Computed values

r2SCAN+rVV10 predicts that monoclinic O8PdS2 (space group C2/m, no. 12) has a molar heat capacity at constant volume at 50 K of 31 J/(mol K), a molar heat capacity at constant volume at 100 K of 69 J/(mol K), a molar heat capacity at constant volume at 200 K of 131 J/(mol K), a molar heat capacity at constant volume at 298 K of 173 J/(mol K), a molar heat capacity at constant volume at 600 K of 234 J/(mol K) and a molar heat capacity at constant volume at 1000 K of 257 J/(mol K). r2SCAN meta-GGA predicts that tetragonal Ba2FO3Rh (space group P4/nmm, no. 129) has a molar heat capacity at constant volume at 50 K of 39.9 J/(mol K), a molar heat capacity at constant volume at 100 K of 88.9 J/(mol K), a molar heat capacity at constant volume at 200 K of 134.4 J/(mol K), a molar heat capacity at constant volume at 298 K of 152.6 J/(mol K), a molar heat capacity at constant volume at 600 K of 168.0 J/(mol K) and a molar heat capacity at constant volume at 1000 K of 172.2 J/(mol K). r2SCAN meta-GGA predicts that monoclinic As4Hf2Ni4Zr (space group Pm, no. 6) has a molar heat capacity at constant volume at 50 K of 69 J/(mol K), a molar heat capacity at constant volume at 100 K of 169 J/(mol K), a molar heat capacity at constant volume at 200 K of 239 J/(mol K), a molar heat capacity at constant volume at 298 K of 257 J/(mol K), a molar heat capacity at constant volume at 600 K of 270 J/(mol K) and a molar heat capacity at constant volume at 1000 K of 273 J/(mol K). r2SCAN meta-GGA predicts that monoclinic AlCrGa2S6 (space group C2/c, no. 15) has a molar heat capacity at constant volume at 50 K of 41 J/(mol K), a molar heat capacity at constant volume at 100 K of 109 J/(mol K), a molar heat capacity at constant volume at 200 K of 189 J/(mol K), a molar heat capacity at constant volume at 298 K of 218 J/(mol K), a molar heat capacity at constant volume at 600 K of 241 J/(mol K) and a molar heat capacity at constant volume at 1000 K of 246 J/(mol K). r2SCAN meta-GGA gives triclinic AuO6Sc3 (space group P-1, no. 2) a molar heat capacity at constant volume at 50 K of 21 J/(mol K), a molar heat capacity at constant volume at 100 K of 69 J/(mol K), a molar heat capacity at constant volume at 200 K of 148 J/(mol K), a molar heat capacity at constant volume at 298 K of 190 J/(mol K), a molar heat capacity at constant volume at 600 K of 231 J/(mol K) and a molar heat capacity at constant volume at 1000 K of 243 J/(mol K). r2SCAN+rVV10 gives cubic ordered InSb0.75As0.25 (space group P-43m, no. 215) a molar heat capacity at constant volume at 50 K of 22.0 J/(mol K), a molar heat capacity at constant volume at 100 K of 37.4 J/(mol K), a molar heat capacity at constant volume at 200 K of 46.0 J/(mol K), a molar heat capacity at constant volume at 298 K of 48.0 J/(mol K), a molar heat capacity at constant volume at 600 K of 49.4 J/(mol K) and a molar heat capacity at constant volume at 1000 K of 49.8 J/(mol K). r2SCAN+rVV10 predicts that orthorhombic BaMgTe2 (space group Pnma, no. 62) has a molar heat capacity at constant volume at 50 K of 54.0 J/(mol K), a molar heat capacity at constant volume at 100 K of 80.0 J/(mol K), a molar heat capacity at constant volume at 200 K of 93.6 J/(mol K), a molar heat capacity at constant volume at 298 K of 96.8 J/(mol K), a molar heat capacity at constant volume at 600 K of 99.2 J/(mol K) and a molar heat capacity at constant volume at 1000 K of 99.6 J/(mol K). r2SCAN+rVV10 predicts that trigonal Cu3P2S8 (space group P-3m1, no. 164) has a molar heat capacity at constant volume at 50 K of 77 J/(mol K), a molar heat capacity at constant volume at 100 K of 161 J/(mol K), a molar heat capacity at constant volume at 200 K of 247 J/(mol K), a molar heat capacity at constant volume at 298 K of 282 J/(mol K), a molar heat capacity at constant volume at 600 K of 312 J/(mol K) and a molar heat capacity at constant volume at 1000 K of 320 J/(mol K).